Simulation summary

crystal	symmetry	case	theory	result
Ta-W compound Ta$_3$W	P4/mmm	-	DFT (r2SCAN)	heat of formation -0.04 eV atom⁻¹
AlB$_7$N$_8$	P3m1	-1% (0001) biaxial strain	HSE06+BSE	E$_b$^exc of the direct-exciton ground state 0.843 eV; first bright exciton energy E$_X$ 5.037 eV; refractive index at 589 nm including excitonic effects 2.151
Ba4PdAs2	Cc	-	r2SCAN+rVV10	net magnetization 0.00 μB/atom
C$_2$H$_2$BrN$_3$Zn	P2$_1$/c	mobile electrons	r2SCAN+SOC	Seebeck coefficient S at T = 600 K and doping concentration 1e+18 cm⁻³ -753 μV K⁻¹; Seebeck coefficient S at T = 600 K and doping concentration 1e+19 cm⁻³ -554 μV K⁻¹; Seebeck coefficient S at T = 600 K and doping concentration 1e+20 cm⁻³ -356 μV K⁻¹; Seebeck coefficient S at T = 600 K and doping concentration 1e+21 cm⁻³ -157 μV K⁻¹
Cu$_2$GeSeS$_2$	Imm2	-	HSE06+SOC	electron effective mass along the lightest direction 0.14 m_e; maximum electron effective mass m*$_e$,max over all directions 0.35 m_e; m$_e$* (DOS) 0.23 m_e; CB effective density of states at 300 K 2.7e+18 cm^-3; effective hole mass 0.52 m_e; smallest eigenvalue of the hole effective mass tensor 0.24 m_e
P$\bar{3}$m1 Cs$_2$PtC$_2$(11$\bar{2}$0)/Fm$\bar{3}$m NaF(100) junction	-	-	r2SCAN+rVV10 with HSE06 band edges	band offset VBM(Cs$_2$PtC$_2$) − VBM(NaF) 5.48 eV; band offset CBM(Cs$_2$PtC$_2$) − CBM(NaF) -1.84 eV
Ti2Fe7Al2Si	Immm	-	DFT (r2SCAN)	net magnetization 0.00 μB/atom
K5Bi2F12	C2/m	-	DFT (r2SCAN)	total spin moment (SOC included) 0.80 μB per formula unit
AgZn2GaO4	I-42m	-	DFT (r2SCAN)	rms thermal displacement of Ag atoms parallel to c at 298 K 0.158 angstrom; √⟨u_⊥c²⟩ of Ag at 298 K 0.129 angstrom; rms thermal displacement of Zn atoms parallel to c at 298 K 0.103 angstrom; √⟨u_⊥c²⟩ of Zn at 298 K 0.091 angstrom; rms thermal displacement of Ga atoms parallel to c at 298 K 0.082 angstrom; √⟨u_⊥c²⟩ of Ga at 298 K 0.084 angstrom
Sr$_2$Al$_2$Si$_3$ (strontium aluminum silicide)	C2/m	-	DFT (r2SCAN)	mean atomic volume 24.5 A^3/atom
LuYO$_2$(O$_2$)	Cm	-	DFT (r2SCAN)	computed slope of the minimum direct gap vs. ln(V/V$_0$) -3.11 eV; bulk modulus 164 GPa
Ni2FeTe2	P21/m	-	r2SCAN+SOC	net spin magnetization 0.38 T
Fr$_3$Cu$_3$Ta$_2$S$_8$ (francium copper tantalum sulfide)	C2	-	r2SCAN+rVV10	mean atomic volume 27.7 A^3/atom
Y$_2$ScAlN$_4$ (yttrium scandium aluminum nitride)	C2/m	under uniaxial strain of +2% in the [010] direction	PET-MAD-S 1.6 (machine-learned potential)	mean atomic volume 12.4 A^3/atom
ZrTi$_2$NiPd$_3$As$_4$	Pm	-	DFT (r2SCAN)	occupation n_4d per Zr atom 3.2; occupied Zr 4d band center relative to the Fermi level -2.98 eV; occupation n_3d per Ti atom 2.9; occupied Ti 3d band center relative to the Fermi level -2.18 eV; occupation n_3d per Ni atom 8.9; occupied Ni 3d band center relative to the Fermi level -2.08 eV
ScTeS	Cmcm	-	r2SCAN+rVV10	optical reflectivity R at 450 nm 29 %; optical reflectivity R at 550 nm 34 %; optical reflectivity R at 633 nm 31 %; optical reflectivity R at 650 nm 31 %